Computed values

Ca₃La₂Ag₃TiF₁₈ (#1) by DFT-r2SCAN (remark: the magnetic order is undecided) => total magnetic moment 1.00 μB/formula unit
Ni₂AuF₆ (#12) by r²SCAN+U => total magnetic moment 3.00 μB/formula unit
AuBe5-type UPt₅ by HISS => total magnetic moment 1.85 μB/formula unit
CuIn₅Se₈ (#216) by DFT-r2SCAN => total magnetic moment 0.00 μB/formula unit
Y₂Cu₂MgS₅ (#12) by r²SCAN+rVV10 => total magnetic moment 0.00 μB/formula unit
Ir3SeBr7 (P3m1) by r²SCAN+rVV10 => total magnetic moment 0.00 μB/formula unit
KNd₂AgS₄ (#63) by r²SCAN+rVV10 (remark: 4f moments left out) => total magnetic moment 0.00 μB/formula unit
LiCu₃Zn₂ (#189) by DFT-r2SCAN => total magnetic moment 0.00 μB/formula unit
NaTl₂InF₆ (#225) by DFT-r2SCAN => total magnetic moment 0.00 μB/formula unit
K₃Na₂AlF₉ (#164) by DFT-r2SCAN => total magnetic moment 1.00 μB/formula unit
LaNBr (#12) by r²SCAN+D4 => total magnetic moment 0.00 μB/formula unit
Na₂ZnF₄ (#61) by DFT-r2SCAN => total magnetic moment 0.00 μB/formula unit
CuGaGeSiAsP₃ (#1) by DFT-HSE06 => total magnetic moment 0.00 μB/formula unit
Ho₃Mg₃PdIn₂H₃ (#189) by DFT-r2SCAN (remark: 4f moments left out) => total magnetic moment 0.00 μB/formula unit
BaLaSb (#139) by r²SCAN+rVV10 (remark: the magnetic order is undecided) => total magnetic moment 0.77 μB/formula unit
Cs₂TiWN₄ (#82) by DFT-PBE => total magnetic moment 0.00 μB/formula unit
Pb₂GeSiO₆ (#146) by r²SCAN+rVV10 => total magnetic moment 0.00 μB/formula unit
BaAg₃Te₃ (#176) by r²SCAN+rVV10 => total magnetic moment 0.00 μB/formula unit
ZnAlSbTe (#156) by r²SCAN+rVV10 => total magnetic moment 0.00 μB/formula unit
gadolinium borate (#14) by DFT-r2SCAN => total magnetic moment 0.00 μB/formula unit
bismuth(III) oxide (#167) by r²SCANh => total magnetic moment 0.00 μB/formula unit
LiNiGe (#216) by DFT-r2SCAN => total magnetic moment 0.00 μB/formula unit
LaAu3O6 (C2/m) by r²SCAN+rVV10 => total magnetic moment 0.00 μB/formula unit
NaCuNiF6 (R-3) by r²SCAN+rVV10 => total magnetic moment 0.00 μB/formula unit
Y₇Cu₁₆O₂₉(BO₃) (#1) by DFT-HSE06 (remark: the magnetic order is undecided) => total magnetic moment 0.00 μB/formula unit
RbKSrBr4 (Imma) by DFT-r2SCAN => total magnetic moment 0.00 μB/formula unit
KZnTiSe₃ (#11) by r²SCAN+rVV10 => total magnetic moment 1.00 μB/formula unit
LaY₂Co₄In₂ (#12) by DFT-r2SCAN (remark: another spin order may be lower) => total magnetic moment 5.16 μB/formula unit
K₂UPuO₆ (#225) by DFT-r2SCAN => total magnetic moment 4.0 μB/formula unit
LiRhGe (#129) by DFT-r2SCAN => total magnetic moment 0.00 μB/formula unit
NaNiH3 (Pm-3m) by DFT-r2SCAN => total magnetic moment 0.00 μB/formula unit
Ba₂P (#164) by r²SCAN+rVV10 => total magnetic moment 0.00 μB/formula unit